Simulation summary

1. hexagonal Ga2AlB3 [P63/mmc]: DFT (r2SCAN) enthalpy of formation 0.4 eV atom⁻¹
2. monoclinic SrLaO(20-1) surface [C2/m], O-terminated, with La beneath: r2SCAN+rVV10 displacement of surface oxygen atoms away from the middle of the slab -0.04 Å